Simulation summary

1. V6Mo3Cr [P21/m]: r2SCAN distance to the convex hull 31 meV atom⁻¹, cohesive energy 4.90 eV per atom, density of states at the Fermi energy 0.89 per eV per atom, unrenormalized Sommerfeld coefficient γ_0 21.0 mJ/(mol K²), crystallographic density D_x 7.75 g cm⁻³
2. Sc6CS5 [C2/m]: r2SCAN distance to the convex hull 0.0 meV atom⁻¹, cohesive energy 5.84 eV per atom, density of states at the Fermi energy 0.41 per eV per atom, unrenormalized Sommerfeld coefficient γ_0 11.6 mJ/(mol K²), crystallographic density D_x 3.60 g cm⁻³
3. La2RhPt9 [Cmmm]: r2SCAN distance to the convex hull 0.0 meV atom⁻¹, cohesive energy 6.17 eV per atom, density of states at the Fermi energy 0.70 per eV per atom, unrenormalized Sommerfeld coefficient γ_0 19.7 mJ/(mol K²), crystallographic density D_x 15.96 g cm⁻³, ΔH_f (incl. SOC) -0.774 eV per atom
4. Na2MgIrO4 [P2/m]: r2SCAN distance to the convex hull 6 meV atom⁻¹, cohesive energy 4.57 eV per atom, density of states at the Fermi energy 0.29 per eV per atom, unrenormalized Sommerfeld coefficient γ_0 5.44 mJ/(mol K²), crystallographic density D_x 6.30 g cm⁻³, ΔH_f (incl. SOC) -1.792 eV per atom
5. Rb4CdPu3S8 [R-3m]: r2SCAN+rVV10 distance to the convex hull 3 meV atom⁻¹, cohesive energy 4.24 eV per atom, density of states at the Fermi energy 0.57 per eV per atom, unrenormalized Sommerfeld coefficient γ_0 21.4 mJ/(mol K²), crystallographic density D_x 5.45 g cm⁻³, ΔH_f (incl. SOC) -1.707 eV per atom
6. Pd6Ag2P [Fm-3m]: r2SCAN distance to the convex hull 7 meV atom⁻¹, cohesive energy 4.02 eV per atom, density of states at the Fermi energy 0.35 per eV per atom, unrenormalized Sommerfeld coefficient γ_0 7.38 mJ/(mol K²), crystallographic density D_x 10.24 g cm⁻³
7. Cs2HgU3S8 [Cm]: r2SCAN+rVV10 distance to the convex hull 102 meV atom⁻¹, cohesive energy 4.67 eV per atom, density of states at the Fermi energy 0.14 per eV per atom, unrenormalized Sommerfeld coefficient γ_0 4.8 mJ/(mol K²), crystallographic density D_x 5.18 g cm⁻³, ΔH_f (incl. SOC) -1.471 eV per atom
8. Ti3GaC [Cmcm]: r2SCAN distance to the convex hull 0.0 meV atom⁻¹, cohesive energy 5.66 eV per atom, density of states at the Fermi energy 0.63 per eV per atom, unrenormalized Sommerfeld coefficient γ_0 7.40 mJ/(mol K²), crystallographic density D_x 5.33 g cm⁻³
9. Sr2Rh4SbAs3 [P-4m2]: r2SCAN distance to the convex hull 70 meV atom⁻¹, cohesive energy 4.44 eV per atom, density of states at the Fermi energy 0.52 per eV per atom, unrenormalized Sommerfeld coefficient γ_0 12.2 mJ/(mol K²), crystallographic density D_x 7.92 g cm⁻³, ΔH_f (incl. SOC) -0.791 eV per atom
10. Pd8Au2As [P4/mmm]: r2SCAN distance to the convex hull 0.0 meV atom⁻¹, cohesive energy 4.05 eV per atom, density of states at the Fermi energy 0.65 per eV per atom, unrenormalized Sommerfeld coefficient γ_0 16.9 mJ/(mol K²), crystallographic density D_x 12.62 g cm⁻³, ΔH_f (incl. SOC) -0.193 eV per atom
11. Co2ZnSn4 [R-3m]: r2SCAN distance to the convex hull 63 meV atom⁻¹, cohesive energy 3.38 eV per atom, density of states at the Fermi energy 0.44 per eV per atom, unrenormalized Sommerfeld coefficient γ_0 7.35 mJ/(mol K²), crystallographic density D_x 8.20 g cm⁻³, ΔH_f (incl. SOC) 0.048 eV per atom
12. Rh5CuZn6 [Immm]: r2SCAN distance to the convex hull 0.0 meV atom⁻¹, cohesive energy 3.75 eV per atom, density of states at the Fermi energy 0.39 per eV per atom, unrenormalized Sommerfeld coefficient γ_0 10.9 mJ/(mol K²), crystallographic density D_x 10.19 g cm⁻³